Calculations on InBO2 (P4_1, no. 76) with r²SCAN yield a volume of the unit cell (32 atoms) of 487.0 Å³. Calculations on ScGe2GaTe5 (P3m1, no. 156) with rVV10 yield a unit cell volume of 265.4 Å³ and a number of atoms in the cell of 9. Calculations on Dy3NiGe2 (Pnma, no. 62) with r²SCAN yield a unit cell volume of 529.7 Å³ and a number of atoms in the cell of 24. Calculations on BaCuSb (Cmcm, no. 63) with r²SCAN yield a cell volume (12 atoms) of 350.7 Å³. Calculations on CeCoAl4 (Pmma, no. 51) with r²SCAN yield a volume of the conventional unit cell of 210.1 Å³ and a number of formula units Z of 2. Calculations on MgAl2SiO6 (R-3, no. 148) with MACE-MPA-0 (machine-learned potential) yield a conventional cell volume (hexagonal axes) of 275.3 Å³ and a number of atoms in the cell of 30. With HSE, we obtain for CuHg2BSe4 (I-4) a volume of the conventional unit cell (Z = 2) of 359.8 Å³. Calculations on tetragonal LiInO2 with SevenNet-l3i5 (machine-learned potential) yield a unit cell volume of 182.5 Å³, a number of atoms in the cell of 16 and a volume per atom of 11.41 Å³. With rSCAN, we obtain for GdNi2B2C (I4/mmm, no. 139) a volume of the unit cell (12 atoms) of 130.1 Å³. With r2SCAN+SOC, we obtain for TiAu2Zn2 (Cmcm) a unit cell volume of 315.4 Å³ and a number of atoms in the cell of 20. With HSE06+D3(BJ), we obtain for CdTlF6 (P-1, no. 2) a unit cell volume (8 atoms) of 136.9 Å³. Calculations on Ca2HfO4 (Pbam, no. 55) with HSE yield a conventional cell volume (Z = 2) of 184.1 Å³.